Calculated properties

r2SCAN+rVV10 gives Sb₄AsTe₇ (space group P3̄m1) a perceptual lightness L* of 90, an a* coordinate in CIELAB color space of -1, a CIELAB b* of -3 and a C* (CIELAB color) of 3. DFT (r2SCAN) gives MgAgAuIn (space group F4̄3m) a perceptual lightness L* of 87, an a* coordinate in CIELAB color space of 0.00, a CIELAB b* of -6 and a C* (CIELAB color) of 6. DFT (r2SCAN) predicts that NbMoRhIr (space group Pmmm) has a perceptual lightness L* of 82, an a* coordinate in CIELAB color space of -2, a CIELAB b* of -1 and a C* (CIELAB color) of 2. DFT (r2SCAN) gives CaAg₂Zn₉ (space group R3̄m) a perceptual lightness L* of 84, an a* coordinate in CIELAB color space of 1, a CIELAB b* of -3 and a C* (CIELAB color) of 4. DFT (r2SCAN) gives Ca₆PdAg (space group I4/mmm) a perceptual lightness L* of 88, an a* coordinate in CIELAB color space of -2, a CIELAB b* of 17 and a C* (CIELAB color) of 17. DFT (r2SCAN) gives Ba₂ZnSn₃ (space group Pmm2) a perceptual lightness L* of 74, an a* coordinate in CIELAB color space of -2, a CIELAB b* of 5 and a C* (CIELAB color) of 6. r2SCAN+rVV10 gives La₂SbTe (space group R3̄m) a perceptual lightness L* of 62, an a* coordinate in CIELAB color space of -2, a CIELAB b* of -3 and a C* (CIELAB color) of 3. DFT (r2SCAN) gives Mg₂Pd₄SnBi (space group R3̄m) a perceptual lightness L* of 72, an a* coordinate in CIELAB color space of 3, a CIELAB b* of -3 and a C* (CIELAB color) of 5. DFT (r2SCAN) predicts that In5Sn (space group C2/m) has a perceptual lightness L* of 94, an a* coordinate in CIELAB color space of 0.00, a CIELAB b* of -1 and a C* (CIELAB color) of 1. DFT (r2SCAN) gives ScFeSi (space group I4/mmm) a perceptual lightness L* of 74, an a* coordinate in CIELAB color space of 1, a CIELAB b* of 5 and a C* (CIELAB color) of 5. DFT (r2SCAN) predicts that MgPt₆Sn (space group P4/mmm) has a perceptual lightness L* of 83, an a* coordinate in CIELAB color space of -3, a CIELAB b* of -2 and a C* (CIELAB color) of 4. DFT (r2SCAN) gives LaAgSi₂ (space group P2₁/m) a perceptual lightness L* of 77, an a* coordinate in CIELAB color space of 2, a CIELAB b* of 3 and a C* (CIELAB color) of 4.